formula & space group & system & functional & remark & result \\
\hline
rhombohedral Ti5CN4 & R-3m, No. 166 & - & r²SCAN & - & ΔHf -1.77 eV atom⁻¹ \\
hexagonal ReMn2 & P63/mmc, No. 194 & - & r²SCAN & - & maximum atomic magnetic moment μ_max 2.44 μB; volume magnetization μ0M 0.00 T; magnitude of the spin polarisation of the Fermi-level density of states 0.00 % \\
monoclinic YSc2In3Se6 & C2/m, No. 12 & vacant Y site & HSE06 & - & (1-/0) thermodynamic transition level above the valence band edge 0.00 eV; (1-/0) thermodynamic transition level below the conduction band edge 0.73 eV; (2-/1-) thermodynamic transition level above the valence band edge 0.00 eV; (2-/1-) thermodynamic transition level below the conduction band edge 0.73 eV; (3-/2-) thermodynamic transition level above the valence band edge 0.02 eV; (3-/2-) thermodynamic transition level below the conduction band edge 0.71 eV \\
hexagonal Ti3RhPdIn3 & P-6, No. 174 & - & r²SCAN & - & bulk resistivity times mean free path along the axis where the product is largest 25.0 ×10⁻¹⁶ Ω m² \\
Ba2SmMoO6 & P-1 & - & r2SCAN+U & - & TN (without 4f moments) 30 K; molecular-field ordering temperature without the contribution of the 4f moments 55 K; θCW without 4f moments -52 K \\
trigonal SnPt2Se6 & P-31m, No. 162 & - & mBEEF & doubtful & electron effective mass 0.87 mₑ \\
tetragonal Ag2ZnSiTe4 & I-4, No. 82 & temperature: 300, bands: hse06, carriers: electrons, doping: 19 & r2SCAN's bands fitted to HSE06's (with spin-orbit coupling) & - & Eg used (HSE06+SOC) 1.55 eV \\
tetragonal MgGaAlS4 & I-4, No. 82 & - & r²SCAN & - & shear modulus 24 GPa; elastic modulus (E) 61 GPa \\
tetragonal AgCuInGaSe4 & I-4, No. 82 & - & GW (G0W0@r2SCAN) & - & renormalisation factor Z at the valence-band maximum 0.68; quasiparticle weight at the conduction band minimum 0.74 \\
rhombohedral BaSrRhPb & R3m, No. 160 & - & LDA & doubtful: it includes the strain energy of another functional's geometry & ΔHf -0.24 eV atom⁻¹ \\
monoclinic CsCuCrTe2Se & P21/m, No. 11 & - & HSE06 & - & calculated electronic band gap 0.00 eV \\
cubic GeSi7 & P-43m, No. 215 & - & r²SCAN & - & ε_inf 12.0; ionic permittivity 0.00; refractive index (RI) 3.47; Δn 0.000; optical reflectivity at photon energies below Eg 0.305; high-frequency polarizability α∞ 30.7 Å³ per formula unit \\
tetragonal BaMgRhGa2 & P4/mmm, No. 123 & - & r²SCAN & - & ε2 at 0.5 eV excluding the intraband (Drude) term 6.8; ε2 at 0.75 eV excluding the intraband (Drude) term 6.9; ε2 at 1 eV excluding the intraband (Drude) term 9.0; ε2 at 1.25 eV excluding the intraband (Drude) term 13; ε2 at 1.5 eV excluding the intraband (Drude) term 15; ε2 at 2 eV excluding the intraband (Drude) term 15 \\
tetragonal Cu2MgSnTe4 & I-42m, No. 121 & - & r2SCAN+rVV10 & - & κL along a at 300 K (BTE, r2SCAN) 6.43 W m-1 K-1; BTE-calculated b-direction phonon thermal conductivity κph at 300 K in r2SCAN 6.43 W m-1 K-1; lattice thermal conductivity along the c axis at 300 K (BTE, r2SCAN) 5.09 W m-1 K-1; Λ50 at 300 K (phonon BTE, r2SCAN) 105.6 nm; κL (avg., isotopically pure, 300 K, r2SCAN-BTE) 6.08 W m-1 K-1; 4ph scattering rate Γ_4ph normalised by the total rate for heat-carrying modes at 300 K (BTE with r2SCAN force constants) 18.2 % \\
Y6RuO12 & R-3 & at 300 K & r²SCAN & - & phonon thermal conductivity (κph) 3.3 W m-1 K-1; isotope-pure lattice thermal conductivity (LTC) 3.4 W m-1 K-1; phonon thermal conductivity κph in grains of size 100 nm 2.5 W m-1 K-1; lattice thermal diffusivity 1.4 mm²/s; isochoric volumetric heat capacity 2.47 MJ/(m³ K); heat-capacity-weighted anharmonic phonon linewidth as a percentage of frequency 2.8 \\
monoclinic CaRuAl11 & C2/m, No. 12 & - & r²SCAN & - & ε2 at 0.5 eV excluding the intraband (Drude) term 129; ε2 at 0.75 eV excluding the intraband (Drude) term 84; ε2 at 1 eV excluding the intraband (Drude) term 65; ε2 at 1.25 eV excluding the intraband (Drude) term 51; ε2 at 1.5 eV excluding the intraband (Drude) term 40; ε2 at 2 eV excluding the intraband (Drude) term 31 \\
BaYTe2 & R-3m & - & LDA & - & ΔHf -1.62 eV atom⁻¹ \\
orthorhombic LaO(O2) & Cmcm, No. 63 & - & r²SCAN & - & O–O nearest-neighbor distance 1.32 Å; shortest La–O bond length 2.33 Å \\
rhombohedral K2BaMo2O8 & R-3m, No. 166 & - & r2SCAN0 & - & calculated electronic band gap 7.05 eV \\
rhombohedral SrIrAl2 & R-3m, No. 166 & - & r²SCAN & - & ⟨V_Bader⟩(Sr) 21.1 Å³; ⟨V_Bader⟩(Ir) 46.4 Å³; ⟨V_Bader⟩(Al) 11.4 Å³ \\
monoclinic CuTaS3 & P21/m, No. 11 & - & r2SCAN+rVV10 & - & ΔHf -0.86 eV atom⁻¹ \\
tetragonal AgCuAl2S4 & I-42m, No. 121 & calculated at 300 K & r²SCAN & - & frequency at which the normalised accumulated lattice thermal conductivity for 100 nm crystallites reaches 50% 117 cm⁻¹; frequency at which the normalised accumulated lattice thermal conductivity for 100 nm crystallites reaches 90% 233 cm⁻¹ \\
rhombohedral Ti4C3O & R-3m, No. 166 & - & r²SCAN & - & atomic volume 10.1 Å3/atom \\
tetragonal La2YFeBi & P4/mmm, No. 123 & - & r2SCAN+rVV10 & - & mean imaginary part of the interband dielectric function from 800 to 2500 nm 15 \\